Within r2SCAN+U, h-Fe₃O₄ (Cmcm) is found to have a modulus of rigidity of 80 GPa and an elastic modulus of 211 GPa. Measurements on Fe3O4 (cubic, Fd-3m) find a Young's modulus of 230 GPa (293 K, polycrystal average from single-crystal data). Measurements on Fe3O4 (magnetite, inverse spinel, Fd-3m) find a shear modulus of 60.3 GPa (single crystal, VRH average from single-crystal constants, GHz ultrasonic interferometry).

Within DFT (r2SCAN), YSc2S3 (P-3m1) is found to have a modulus of rigidity of 55.3 GPa, an elastic modulus of 141 GPa, a Poisson ratio of 0.27, a crystallographic density D_x of 4.05 g cm⁻³, an incompressibility K of 104 GPa and a universal anisotropy index A^U of 1.8.

tetragonal Pt₄Cu₃Sn intermetallic (I4/mmm) was studied in DFT (r2SCAN), where its modulus of rigidity equals 64.8 GPa, its elastic modulus equals 176 GPa, its Poisson ratio equals 0.36, its crystallographic density D_x equals 15.7 g cm⁻³, its incompressibility K equals 207 GPa and its universal anisotropy index A^U equals 0.77.

tetragonal yttrium scandium aluminum oxide Y₂ScAlO (P4/mmm) was studied in DFT (r2SCAN), where its modulus of rigidity equals 59.5 GPa, its elastic modulus equals 147 GPa, its Poisson ratio equals 0.24, its crystallographic density D_x equals 4.49 g cm⁻³, its incompressibility K equals 93.3 GPa and its universal anisotropy index A^U equals 0.17.

Within r2SCAN+U, triclinic yttrium copper cobalt oxide Y₂₄Cu₇CoO₄₈ (P1̄) is found to have a modulus of rigidity of 68 GPa and an elastic modulus of 178 GPa.

tetragonal praseodymium osmium silicide PrOs₂Si₂ (I4/mmm) was studied in DFT (r2SCAN), where its modulus of rigidity equals 93.6 GPa, its elastic modulus equals 233 GPa, its Poisson ratio equals 0.24, its crystallographic density D_x equals 10.9 g cm⁻³, its incompressibility K equals 149 GPa and its universal anisotropy index A^U equals 0.21.

Within r2SCAN+rVV10, monoclinic C₈H₁₀Cu₂F₄N₄O₂ (P2₁/c) is found to have a modulus of rigidity of 10.6 GPa, an elastic modulus of 28.5 GPa, a Poisson ratio of 0.34, a crystallographic density D_x of 2.43 g cm⁻³, an incompressibility K of 30.3 GPa and a universal anisotropy index A^U of 1.2.

rhombohedral Y₁₄N₉S₅ (R3̄m) was studied in DFT (r2SCAN), where its modulus of rigidity equals 94 GPa and its elastic modulus equals 230 GPa.

Within DFT (r2SCAN), Mg3Pd3Zn2 (Immm) is found to have a modulus of rigidity of 43.6 GPa, an elastic modulus of 115 GPa, a Poisson ratio of 0.31, a crystallographic density D_x of 7.07 g cm⁻³, an incompressibility K of 102 GPa and a universal anisotropy index A^U of 2.0.

Tb2Pd2In (P4/mbm) was studied in DFT (r2SCAN), where its modulus of rigidity equals 35.2 GPa, its elastic modulus equals 93.8 GPa, its Poisson ratio equals 0.33, its crystallographic density D_x equals 9.76 g cm⁻³, its incompressibility K equals 93.1 GPa and its universal anisotropy index A^U equals 0.34.

Within DFT (r2SCAN), monoclinic calcium phosphide CaP₅ (P2₁/m) is found to have a modulus of rigidity of 28.7 GPa, an elastic modulus of 70.6 GPa, a Poisson ratio of 0.23, a crystallographic density D_x of 2.61 g cm⁻³, an incompressibility K of 35.6 GPa and a universal anisotropy index A^U of 1.7.

tetragonal Pt₄Au₅ intermetallic (I4/mmm) was studied in DFT (r2SCAN), where its modulus of rigidity equals 37 GPa and its elastic modulus equals 104 GPa.

Within DFT (r2SCAN), La5Fe2 (C2/c) is found to have a modulus of rigidity of 12.7 GPa, an elastic modulus of 33.3 GPa, a Poisson ratio of 0.31, a crystallographic density D_x of 6.46 g cm⁻³, an incompressibility K of 29.6 GPa and a universal anisotropy index A^U of 0.33.

Within DFT (r2SCAN), MnTe2 (Pnnm) is found to have a modulus of rigidity of 22.4 GPa, an elastic modulus of 56.3 GPa, a Poisson ratio of 0.26, a crystallographic density D_x of 6.02 g cm⁻³, an incompressibility K of 37.7 GPa and a universal anisotropy index A^U of 0.64. In experiments on it, the bulk modulus is 36 GPa (marcasite). In experiments on MnTe2 (Pa-3), the density is 6.15 g/cm³ (from lattice constant).

rhombohedral Y₈CO₄N₃ (R3̄m) was studied in DFT (r2SCAN), where its modulus of rigidity equals 110 GPa, its elastic modulus equals 269 GPa, its Poisson ratio equals 0.22, its crystallographic density D_x equals 5.96 g cm⁻³, its incompressibility K equals 158 GPa and its universal anisotropy index A^U equals 0.03.

Within DFT (r2SCAN), CuSeO4 (C2221) is found to have a modulus of rigidity of 22.3 GPa, an elastic modulus of 52.4 GPa, a Poisson ratio of 0.18, a crystallographic density D_x of 4.09 g cm⁻³, an incompressibility K of 25.4 GPa and a universal anisotropy index A^U of 2.0.

monoclinic barium gallium bismuth arsenide BaGa₂BiAs (P2₁/m) was studied in r2SCAN+rVV10, where its modulus of rigidity equals 29 GPa and its elastic modulus equals 73 GPa.

Within DFT (r2SCAN), monoclinic iron rhodium arsenide FeRhAs₄ (P2/m) is found to have a modulus of rigidity of 95 GPa and an elastic modulus of 230 GPa.

orthorhombic V₆W₅Al intermetallic (Immm) was studied in DFT (r2SCAN), where its modulus of rigidity equals 88.0 GPa, its elastic modulus equals 235 GPa, its Poisson ratio equals 0.34, its crystallographic density D_x equals 12 g cm⁻³, its incompressibility K equals 239 GPa and its universal anisotropy index A^U equals 0.14.

Within DFT (r2SCAN), Ti6GeN (R-3m) is found to have a modulus of rigidity of 70 GPa and an elastic modulus of 182 GPa.

Within DFT (r2SCAN), TaCr2 (Fd-3m) is found to have a modulus of rigidity of 83.6 GPa, an elastic modulus of 227 GPa, a Poisson ratio of 0.35, a crystallographic density D_x of 11.6 g cm⁻³, an incompressibility K of 260 GPa and a universal anisotropy index A^U of 0.15. When TaCr2 (phase not stated) is measured, the density is 11.23 g/cm³ (X-ray density).

Within DFT-PBEsol, orthorhombic scandium titanium nitride Sc₃TiN₄ (Cmmm) is found to have a modulus of rigidity of 183 GPa and an elastic modulus of 436 GPa.

tetragonal Mn₃Pd₅ intermetallic (P4/mmm) was studied in DFT (r2SCAN), where its modulus of rigidity equals 62.6 GPa, its elastic modulus equals 165 GPa, its Poisson ratio equals 0.32, its crystallographic density D_x equals 9.80 g cm⁻³, its incompressibility K equals 149 GPa and its universal anisotropy index A^U equals 1.0.

Within DFT (r2SCAN), tetragonal ZrIrPd₂ intermetallic (P4/mmm) is found to have a modulus of rigidity of 101 GPa, an elastic modulus of 263 GPa, a Poisson ratio of 0.30, a crystallographic density D_x of 13 g cm⁻³, an incompressibility K of 216 GPa and a universal anisotropy index A^U of 0.27.

Sr3Ir2Sn4 (C2/m) was studied in DFT (r2SCAN), where its modulus of rigidity equals 26.9 GPa, its elastic modulus equals 69.6 GPa, its Poisson ratio equals 0.29, its crystallographic density D_x equals 7.60 g cm⁻³, its incompressibility K equals 54.6 GPa and its universal anisotropy index A^U equals 0.85.

Within DFT (r2SCAN), tetragonal dysprosium cobalt boride DyCo₂B₂ (I4/mmm) is found to have a modulus of rigidity of 116 GPa and an elastic modulus of 280 GPa.

Within r2SCAN+rVV10, orthorhombic Sm(CO₃)(OH) (P2₁2₁2₁) is found to have a modulus of rigidity of 47 GPa and an elastic modulus of 119 GPa.

Within DFT-PBEsol, rock-salt YAs (Fm-3m) is found to have a modulus of rigidity of 55 GPa and an elastic modulus of 134 GPa.

Within DFT (r2SCAN), Ta2Cr3B4 (C2/m) is found to have a modulus of rigidity of 193 GPa and an elastic modulus of 459 GPa.

tetragonal MgZr₂Pt₉ intermetallic (P4/mmm) was studied in DFT (r2SCAN), where its modulus of rigidity equals 98.4 GPa, its elastic modulus equals 258 GPa, its Poisson ratio equals 0.31, its crystallographic density D_x equals 17.1 g cm⁻³, its incompressibility K equals 227 GPa and its universal anisotropy index A^U equals 0.29.

tetragonal Pd₂AuGa intermetallic (P4/mmm) was studied in DFT (r2SCAN), where its modulus of rigidity equals 43.5 GPa, its elastic modulus equals 120 GPa, its Poisson ratio equals 0.38, its crystallographic density D_x equals 13.1 g cm⁻³, its incompressibility K equals 165 GPa and its universal anisotropy index A^U equals 0.87.

Within r2SCAN+U, triclinic Li₂Cr₂B₄O₉(OH)₃ (P1) is found to have a modulus of rigidity of 100 GPa and an elastic modulus of 239 GPa.